Simulation summary

C₁₅H₁₆N₂O₄S [P1̄] / r2SCAN+rVV10 / dNN(H–N): 1.03 Å / dNN(C–H): 1.08 Å / dNN(C–O): 1.21 Å / dNN(C–N): 1.34 Å / minimum C–C interatomic distance: 1.39 Å / dNN(C–S): 1.68 Å
CsSr₂Br₅ [Immm] / r2SCAN+rVV10 / dNN(Sr–Br): 2.98 Å / dNN(Cs–Br): 3.84 Å
Cs₃BiU₂S₉ [P3̄m1] / r2SCAN+rVV10 / dNN(U–S): 2.48 Å / dNN(Bi–S): 2.76 Å / dNN(Cs–S): 3.66 Å
Ni₃Au₅ [Cmmm] / DFT-r2SCAN / dNN(Ni–Au): 2.61 Å / minimum Au–Au interatomic distance: 2.75 Å
CsSb4O6Br [P6/mmm] / r2SCAN+rVV10 / dNN(Sb–O): 1.97 Å / dNN(Cs–O): 3.36 Å / dNN(Sb–Br): 3.86 Å
Ca₂AuZn₃Al₄ [P4̄m2] / DFT-r2SCAN / dNN(Zn–Al): 2.50 Å / dNN(Au–Al): 2.56 Å / dNN(Ca–Zn): 3.21 Å
La₅Se₆ [C2/m] / r2SCAN+rVV10 / dNN(La–Se): 3.01 Å
Ag₆Ga [R3̄] / DFT-r2SCAN / dNN(Ag–Ga): 2.71 Å
K₂CaZr₃O₈ [R3m] / DFT-r2SCAN / dNN(Zr–O): 2.10 Å / dNN(Ca–O): 2.23 Å / dNN(K–O): 2.58 Å
TiRhPtGa [I4̄m2] / DFT-r2SCAN / dNN(Rh–Ga): 2.70 Å / dNN(Ti–Pt): 2.70 Å / dNN(Ti–Rh): 2.70 Å
Sc₄ZrIn₅ [P4/mmm] / DFT-r2SCAN / dNN(Sc–In): 3.13 Å / dNN(Zr–In): 3.15 Å
Gd₆IrO₁₂ [R3̄] / DFT-r2SCAN / dNN(Ir–O): 1.95 Å / dNN(Gd–O): 2.22 Å
HgInAlTe₂Se₂ [P1] / r2SCAN+rVV10 / dNN(Al–Se): 2.40 Å / dNN(In–Se): 2.62 Å / dNN(Al–Te): 2.63 Å / dNN(Hg–Se): 2.70 Å
Ce3Pa2PuN6 [C2/m] / DFT-r2SCAN / dNN(Pa–N): 2.39 Å / dNN(Pu–N): 2.49 Å / dNN(Ce–N): 2.55 Å
Ta₃Mo₅ [Im3̄m] / DFT-r2SCAN / minimum Mo–Mo interatomic distance: 2.77 Å / dNN(Ta–Mo): 2.77 Å
Sn₃Br₅Cl [Cmmm] / r2SCAN+rVV10 / dNN(Sn–Cl): 2.82 Å / dNN(Sn–Br): 2.92 Å
AcAuGa₆ [P4/mmm] / DFT-r2SCAN / minimum Ga–Ga interatomic distance: 2.48 Å / dNN(Au–Ga): 2.65 Å / dNN(Ac–Ga): 3.42 Å
C₂₄H₃₁BN₉Tl [R3m] / r2SCAN+rVV10 / dNN(C–H): 1.08 Å / dNN(C–N): 1.16 Å / dNN(B–H): 1.20 Å / minimum C–C interatomic distance: 1.39 Å / dNN(Tl–N): 2.73 Å
Y₃Ir₄Sn₄ [Immm] / DFT-r2SCAN / dNN(Ir–Sn): 2.57 Å / dNN(Y–Sn): 3.16 Å / dNN(Y–Ir): 3.22 Å
BaIrAl9 [P63/mmc] / DFT-r2SCAN / dNN(Ir–Al): 2.54 Å / dNN(Ba–Al): 3.41 Å
Hf₂ZrCo₃ [P4/mmm] / DFT-r2SCAN / dNN(Hf–Co): 2.74 Å / dNN(Zr–Co): 2.78 Å
Sr₃Ca₅Mn₈O₂₃ [Pm] / r2SCAN+U / dNN(Mn–O): 1.85 Å / dNN(Ca–O): 2.37 Å / dNN(Sr–O): 2.46 Å
Cu₂ZrTe₃ [C2/m] / r2SCAN+rVV10 / dNN(Cu–Te): 2.58 Å / dNN(Zr–Te): 2.76 Å
Ho₂Mo₂C₃ [C2/m] / DFT-r2SCAN / dNN(Mo–C): 2.05 Å / dNN(Ho–C): 2.43 Å